We ran DFT-PBEsol on neutral V_Sb (4-fold site) in La2ZrRh4Sb3 (P-4m2) (30-atom supercell, elemental reference states) and found that its formation energy is 4.0 eV.
When La2Ti2O7 (Cmc2_1) is calculated with DFT-r2SCAN, the high-frequency dielectric constant is 5.15, the ionic dielectric constant is 53.2, the refractive index is 2.27, the double refraction is 0.101, the reflectivity below the band gap is 0.151 and the electronic polarizability is 19.3 Å³ per formula unit.
When a (001)-oriented surface of Rh8Co (I4/mmm) (7.5-Å-thick slab) is calculated with DFT-PBEsol (remark: not the ground state), the density of states N(E) averaged over approximately EF ± 0.2 eV is 1.808 states/eV per atom, the spin polarization near EF is -0.91 % and the max. atomic spin moment ms is 1.822 μB.
We ran DFT-r2SCAN on Sc2ZrO5 (P31m) and found that its mass density is 4.57 g/cm^3 and its cohesion energy is 7.24 eV/atom.